Crystal  Case  Theory  S (900 K, doping 1e+18 cm⁻³) [μV/K]  S (900 K, doping 1e+19 cm⁻³) [μV/K]  S (900 K, doping 1e+20 cm⁻³) [μV/K]  S (900 K, doping 1e+21 cm⁻³) [μV/K]
CaO  mobile electrons  HSE06 + SOC  -668  -470  -275  -107